Calculated properties

caesium hexachloroniobate(V) (CsNbCl6) (space group P63mc)
functional: PBE
unit cell volume: 611.7 Å³
number of atoms in the cell: 16

ordered CuGeS0.5Se1.5 (space group Cmmm)
functional: PBEsol
unit cell volume: 285.6 Å³
number of atoms in the cell: 16

ordered AlSb0.25As0.75 (space group P-43m)
functional: PET-MAD-S 1.6 (machine-learned potential)
unit cell volume: 196.1 Å³
number of atoms in the cell: 8

GaRuSc (space group P-62m)
functional: MS0
unit cell volume (Z = 3): 145.4 Å³

Sn2In3AlS2 (space group C2)
functional: HSE06
unit cell volume: 470.8 Å³
number of formula units Z: 2
volume per atom: 29.42 Å³

AlZr8 (space group I4/mmm)
functional: r²SCAN
unit cell volume (Z = 2): 402.3 Å³

In4Ni2Mg (space group R-3m)
functional: r²SCAN
unit cell volume (hexagonal axes, 21 atoms): 435.1 Å³

ordered ZrS0.2Se1.8 (space group P3m1)
functional: HSE06+D3
unit cell volume: 385.1 Å³
number of atoms in the cell: 15

ordered In0.25Ga0.75Se (space group P3m1)
functional: PBE+D3(BJ)
unit cell volume (8 atoms): 204.8 Å³
volume per atom: 25.60 Å³

C1b SnPtMn
functional: PBEsol
unit cell volume (12 atoms): 229.1 Å³

dilanthanum trisulfide (La2S3) (space group Ia-3)
functional: r²SCAN+rVV10
unit cell volume: 2405 Å³
number of atoms in the cell: 80

AlHf4N2Te (space group P-6m2)
functional: PBEsol
unit cell volume (Z = 1): 127.8 Å³

PdHf5Ca (space group Cmcm)
functional: r²SCAN
unit cell volume (Z = 20): 3091 Å³

La4GeP2Se (space group Imma)
functional: r²SCAN
unit cell volume (Z = 4): 919.8 Å³

MoTl3Br7 (space group Cm)
functional: r²SCAN+U+rVV10
unit cell volume (Z = 2): 690.6 Å³
volume per atom: 31.39 Å³

ScGa3N4 (space group P-43m)
functional: HSE06
unit cell volume (8 atoms): 96.91 Å³